Simulation summary

r2SCAN meta-GGA gives ZrSn3O8 (Immm, no. 71) a r2SCAN full-QHA average linear CTE at 300 K of 3.2 ppm/°C, a degree of cancellation of the positive thermal expansivity contribution by negative-γ phonon modes at T = 300 K (r2SCAN meta-GGA) of 18 % and a phonon thermal conductivity divided by linear expansion coefficient at 300 K from r2SCAN of 8.88 MW/m.